Simulation summary

Formula	System	Theory	Remark	Vertical level above valence band (charge +3 to +2) [eV]	Vertical level below conduction band (charge +3 to +2) [eV]	Vertical level above valence band (charge +2 to +3) [eV]	Vertical level below conduction band (charge +2 to +3) [eV]	Vertical level above valence band (charge +1 to +2) [eV]	Vertical level below conduction band (charge +1 to +2) [eV]
a-Si3N4	Ti_i center, site-to-site average	hybrid DFT (HSE06)	this method missed its lab check in oxides; a learned potential made the glass	1.82	2.39	-0.02	4.23	0.72	3.48